With DFT (r2SCAN), we obtain for Y3NiPd2In3 (space group P-62m) an absorption of a small sphere in water (400 to 700 nm) of 17 μm²/μm³ and an absorption of a small sphere in water (700 to 1350 nm) of 6.6 μm²/μm³.